Calculated properties

## LaCaNaBr₆ (P312)
AM05 results
conventional cell volume: 297.2 Å³
number of formula units Z: 1
volume per atom: 33.03 Å³

## CuPtBa₂ (P2₁/m)
OFR2 results
unit cell volume: 235.7 Å³
number of formula units Z: 2

## AlPt₂ (P6₃/mmc)
r²SCAN results
unit cell volume: 88.44 Å³
number of atoms in the cell: 6

## GaY₃Se₂ (C2/c)
PBEsol results
remark: doubtful: it relaxed to a cell whose proportions differ from the given one's by over 8%
unit cell volume (Z = 4): 565.6 Å³

## SbFeO₃ (R3m)
r²SCAN results
conventional cell volume (hexagonal axes): 195.6 Å³
number of formula units Z: 3

## tetragonal H₄NBr
rev-vdW-DF2 results
unit cell volume (Z = 2): 133.3 Å³

## NiCu₂ (P-3m1)
PBEsol results
unit-cell volume: 32.83 Å³
number of formula units Z: 1
volume per atom: 10.94 Å³

## B2 NiAl
r²SCAN results
unit cell volume: 23.43 Å³
number of atoms in the cell: 2
volume per atom: 11.72 Å³